DFT results

r2SCAN meta-GGA predicts that Co3ScC [Pm-3m, No. 221] has a lattice vibrational entropy at 50 K of 6.0 J/(mol K), a lattice vibrational entropy at 100 K of 30.5 J/(mol K), a lattice vibrational entropy at 200 K of 82.0 J/(mol K), a lattice vibrational entropy at 298 K of 121.0 J/(mol K), a lattice vibrational entropy at 600 K of 200.0 J/(mol K) and a lattice vibrational entropy at 1000 K of 261.5 J/(mol K). r2SCAN meta-GGA predicts that TaIn2BiO8 [Cmmm, No. 65] has a lattice vibrational entropy at 50 K of 20 J/(mol K), a lattice vibrational entropy at 100 K of 70 J/(mol K), a lattice vibrational entropy at 200 K of 170 J/(mol K), a lattice vibrational entropy at 298 K of 256 J/(mol K), a lattice vibrational entropy at 600 K of 438 J/(mol K) and a lattice vibrational entropy at 1000 K of 584 J/(mol K). r²SCAN+U gives post-perovskite CoNaF3 a lattice vibrational entropy at 50 K of 7.0 J/(mol K), a lattice vibrational entropy at 100 K of 31.0 J/(mol K), a lattice vibrational entropy at 200 K of 83.0 J/(mol K), a lattice vibrational entropy at 298 K of 124.0 J/(mol K), a lattice vibrational entropy at 600 K of 205.0 J/(mol K) and a lattice vibrational entropy at 1000 K of 267.5 J/(mol K). r2SCAN meta-GGA gives IrSc2BiO8 [Cmmm, No. 65] a lattice vibrational entropy at 50 K of 12 J/(mol K), a lattice vibrational entropy at 100 K of 49 J/(mol K), a lattice vibrational entropy at 200 K of 139 J/(mol K), a lattice vibrational entropy at 298 K of 221 J/(mol K), a lattice vibrational entropy at 600 K of 400 J/(mol K) and a lattice vibrational entropy at 1000 K of 546 J/(mol K).